First-principles data

Q: What does r²SCAN+SOC give for YKTe2 [R-3m]?
A: The unit-cell volume (hexagonal axes) is 428.4 Å³ and the number of formula units Z is 3.